Calculated properties

| Compound | Space group | Functional | Vibrational entropy (50 K) [J/(mol K)] | Vibrational entropy (100 K) [J/(mol K)] | Vibrational entropy (200 K) [J/(mol K)] | Vibrational entropy (298 K) [J/(mol K)] | Vibrational entropy (600 K) [J/(mol K)] | Vibrational entropy (1000 K) [J/(mol K)] |
|---|---|---|---|---|---|---|---|---|
| orthorhombic AuAgBaS2 | Cmme, no. 67 | DFT-r2SCAN | 48.5 | 104.5 | 177.5 | 224.0 | 309.0 | 372.5 |